Simulation summary

| Crystal | Space group | Theory | Result |
|---|---|---|---|
| MoTaN2 | P-3m1 | DFT-r2SCAN | cell volume (Z = 1) 41.64 Å³; volume per atom 10.41 Å³ |
| Mg6Ba2Si2Ge | Imm2 | PET-OMat-S (machine-learned potential) | cell volume (Z = 4) 1155 Å³; volume per atom 26.24 Å³ |
| Sn4Cd2S3Te3 | P2/m | SevenNet-l3i5 (machine-learned potential) | volume of the unit cell (12 atoms) 336.1 Å³ |
| SrPtH4 | Immm | DFT-PBEsol | cell volume (12 atoms) 141.6 Å³ |